Simulation summary

formula, symmetry, method, result
CdBiO2Br, No. 99, r2SCAN+D4, cell volume V (Z = 1) 106.1 Å³
OsSi, No. 221, DFT (LDA), cell volume V 24.87 Å³; number of atoms in the cell 2
ZnHg2PbTe4, No. 25, DFT-PBEsol, cell volume V 281.5 Å³; number of formula units Z 1
ZnCuSr, No. 189, DFT-PBEsol, cell volume V 192.2 Å³; number of formula units Z 3; volume per atom 21.36 Å³
In4Se3, No. 58, HSEsol, cell volume V (Z = 4) 762.7 Å³
CuCo, No. 74, DFT-PBEsol, cell volume V (Z = 8) 174.0 Å³; volume per atom 10.87 Å³
NiSnTe3, C2/m, r2SCAN+rVV10, cell volume V (Z = 30) 4020 Å³
CaGe, No. 63, DFT-PBE, cell volume V (8 atoms) 201.9 Å³; volume per atom 25.24 Å³
Nb2CN, No. 156, DFT-r2SCAN, cell volume V 54.54 Å³; number of formula units Z 1
MnRa2Cl6, No. 14, r2SCAN+U+rVV10, cell volume V 524.5 Å³; number of atoms in the cell 18
C3H6BiI2NS2, No. 15, r2SCAN+rVV10, cell volume V 2132 Å³; number of atoms in the cell 120
FeWB4, No. 187, DFT-r2SCAN, cell volume V (6 atoms) 52.38 Å³; volume per atom 8.730 Å³
Hg2Cs, No. 74, r2SCAN+rVV10, cell volume V 431.0 Å³; number of atoms in the cell 12
V2CGe, No. 160, SevenNet-0 (machine-learned potential), cell volume V (hexagonal axes) 143.8 Å³; number of formula units Z 3
W2STe2Se, No. 8, optB88-vdW, cell volume V 564.1 Å³; number of formula units Z 4
Sn4Cu, No. 68, DFT-r2SCAN, cell volume V 479.4 Å³; number of atoms in the cell 20
WTiO5, No. 107, SevenNet-l3i5 (machine-learned potential), cell volume V (Z = 2) 253.1 Å³
MnCdS2, No. 31, SevenNet-l3i5 (machine-learned potential), cell volume V (8 atoms) 193.2 Å³
KNaN6, No. 97, DFT-r2SCAN, cell volume V (16 atoms) 233.3 Å³
In2CuAsS2, No. 119, DFT-r2SCAN, cell volume V 282.5 Å³; number of atoms in the cell 12
YAlSe3, P21/c, DFT-HSE06, cell volume V 1109 Å³; number of atoms in the cell 40
In2LiAsS2, No. 119, DFT (LDA), cell volume V 280.0 Å³; number of formula units Z 2
Ti4Mg8C2O9N, No. 164, DFT-r2SCAN, cell volume V (Z = 1) 227.5 Å³; volume per atom 9.480 Å³
ThNiSn, F-43m, DFT-r2SCAN, cell volume V (12 atoms) 282.5 Å³; volume per atom 23.54 Å³
ZrPbMg2O6, No. 225, DFT-PBEsol, cell volume V (Z = 4) 557.2 Å³
C7H19Cl2IrOP2, No. 7, r2SCAN+rVV10, cell volume V 697.0 Å³; number of formula units Z 2
GaInN2, No. 115, DFT-PBEsol, cell volume V (4 atoms) 53.26 Å³
HfGeO4, No. 1, DFT-r2SCAN, cell volume V (Z = 12) 747.4 Å³
MgScSn2, P4/mmm, AM05, cell volume V 89.66 Å³; number of formula units Z 1
Na3ScY2O6, No. 12, DFT-PBEsol, cell volume V 311.3 Å³; number of atoms in the cell 24
Al3FeC3, No. 160, DFT-r2SCAN, cell volume V (hexagonal axes) 238.6 Å³; number of atoms in the cell 21
Ga2Te5, No. 87, r2SCAN+rVV10, cell volume V 441.6 Å³; number of formula units Z 2; volume per atom 31.54 Å³